[r2SCAN] Ga4Co3Y2 (Fmmm): unit cell volume (36 atoms) = 601.2 Å³
[optB86b-vdW] tetragonal BiOCl (P4/nmm): unit cell volume = 112.7 Å³, number of formula units Z = 2, volume per atom = 18.78 Å³
[r²SCAN+D3(BJ)] C8H4As2 (P21/c): unit cell volume = 418.2 Å³, number of formula units Z = 2, volume per atom = 14.93 Å³
[r²SCAN+U+rVV10] Na6TiI8 (R-3m): unit cell volume (hexagonal axes) = 1531 Å³, number of formula units Z = 3, volume per atom = 34.03 Å³
[r²SCAN+rVV10] PbMgCd4O8H6F4 (Pm): unit cell volume (Z = 1) = 258.0 Å³
[r²SCAN+rVV10] C28H22N2O18Sm2 (P-1): unit cell volume (72 atoms) = 693.4 Å³
[PBE] In3Au3Ti2 (Amm2): unit cell volume = 308.4 Å³, number of atoms in the cell = 16
[r²SCAN+U] MoLi4O5 (Cc): unit cell volume = 350.8 Å³, number of atoms in the cell = 40, volume per atom = 8.770 Å³
[r2SCAN] Li2MgSi (F-43m): unit cell volume = 257.4 Å³, number of atoms in the cell = 16
[optPBE-vdW] AlCuMo (Fmmm): unit cell volume (Z = 8) = 350.5 Å³, volume per atom = 14.60 Å³
[PBEsol] SnSr4GeO8 (C2/m): unit cell volume = 384.7 Å³, number of atoms in the cell = 28
[r2SCAN] Fe4Y3S8 (C2): unit cell volume = 581.1 Å³, number of formula units Z = 2, volume per atom = 19.37 Å³
[r²SCAN+rVV10] Hf2PNS (P3m1): unit cell volume = 1333 Å³, number of atoms in the cell = 80, volume per atom = 16.66 Å³
[r²SCAN+rVV10] ReHgO3 (Pm-3m): unit cell volume (Z = 1) = 59.40 Å³
[vdW-DF-C09] LaKPo2 (P63/mmc): unit cell volume (8 atoms) = 318.9 Å³
[PBEsol] Cd3ZnTe4 (P-43m): unit cell volume (8 atoms) = 260.4 Å³
[LDA] B11 AgTi (P4/nmm): unit cell volume (Z = 2) = 63.96 Å³
[r2SCAN] K2CuCO7P (P-1): unit cell volume = 362.4 Å³, number of formula units Z = 2, volume per atom = 15.10 Å³
[HSE06+D3(BJ)] ThLaSe4Cl4 (C2): unit cell volume (20 atoms) = 555.6 Å³
[PET-MAD-S 1.6 (machine-learned potential)] AuCs4HCl2 (P2/m): unit cell volume = 333.3 Å³, number of formula units Z = 1, volume per atom = 41.66 Å³
[r2SCAN] Al2PtRh (P4/mmm): unit cell volume = 55.17 Å³, number of formula units Z = 1
[optB88-vdW] SnCdAsSb (Cc): unit cell volume (16 atoms) = 531.8 Å³
[PBEsol] AuScGe (P63mc): unit cell volume (Z = 2) = 109.5 Å³
[r2SCAN] VCo6Si (P4/mmm): unit cell volume = 86.88 Å³, number of atoms in the cell = 8